With Boltzmann equation in the hybrid HSE06, we obtain for tetragonal CdBeSe2 [I-42d, #122] (temperature: 300) an average κL at 300 K (HSE06, BTE) of 7.77 W/(m K), a HSE06-BTE phonon thermal conductivity at 300 K, minimised over all directions of 6.94 W/(m K), a max/min LTC anisotropy at 300 K (DFT-HSE06 + BTE) of 1.18, an avg. phonon linewidth/frequency (300 K, BTE, HSE06) of 0.90 % and a coherence fraction κC/κL at 300 K (HSE06, BTE) of 1.00 %.